{"formula": "Pt4La2CaGe3", "sg": "P-4m2, No. 115", "xc": "r2SCAN", "Poisson's ratio": 0.41, "calculated density [g/cm³]": 10.5, "B [GPa]": 105, "longitudinal sound velocity [km s⁻¹]": 3.53}